First-principles data

Compound & Space group & Theory & Result & measured \\
\hline
kieserite-type CoSO$_{4}$·H$_{2}$O & - & r2SCAN+U and HSE06 & electronic contribution to the dielectric constant 2.68; lattice contribution to the permittivity ε$_{latt}$ 4.08; index of refraction (n) 1.64; optical birefringence 0.079; below-gap reflectance 0.058; optical polarizability 7.60 Å³ per formula unit & refractive index 1.639 \\
SrSiO3 & Pm-3m & r²SCAN & electronic contribution to the dielectric constant 3.67; lattice contribution to the permittivity ε$_{latt}$ 16.9; index of refraction (n) 1.92; optical birefringence 0.000; below-gap reflectance 0.099; optical polarizability 5.50 Å³ per formula unit & SrSiO3 (monoclinic): refractive index 1.637 (at 589 nm, larger of two listed indices) \\
ThB$_{4}$O$_{8}$ & C2/c & r²SCAN & electronic contribution to the dielectric constant 3.58; lattice contribution to the permittivity ε$_{latt}$ 9.43; index of refraction (n) 1.89; optical birefringence 0.037; below-gap reflectance 0.095; optical polarizability 12.4 Å³ per formula unit & - \\
Bi2ZnFeO6 & R3 & HSE06 & electronic contribution to the dielectric constant 7.22; index of refraction (n) 2.69; optical birefringence 0.326; below-gap reflectance 0.209; optical polarizability 20.4 Å³ per formula unit & - \\